r²SCAN predicts that KCr5Se8 (space group P2/m) has a computed least direct gap of 0.57 eV. r2SCAN+U predicts that monoclinic CrO$_3$Ti (space group Cc) has a computed least direct gap of 0.98 eV. r²SCAN gives orthorhombic BaO$_9$Ti$_4$ (space group Pmmn) a computed least direct gap of 3.47 eV. HSE06 predicts that monoclinic LiSbSe$_2$ (space group Cm) has a computed least direct gap of 0.39 eV. HSE06 predicts that monoclinic BaClHS (space group C2/m) has a computed least direct gap of 5.06 eV. r²SCAN gives Rb2CaMgF6 (space group Fm-3m) a computed least direct gap of 7.95 eV. HSE06 gives monoclinic F$_{14}$Li$_2$OTi$_2$W (space group C2) a computed least direct gap of 5.79 eV. r2SCAN+rVV10 predicts that K2CoO3 (space group C2/m) has a computed least direct gap of 1.05 eV.